DFT results

Within GGA-PBEsol, nitrogen-site silicon (6-fold site) in orthorhombic TaLaN$_2$O [Fmm2, No. 42] (1 out of 16) is found to have a substitution energy of 5.96 eV.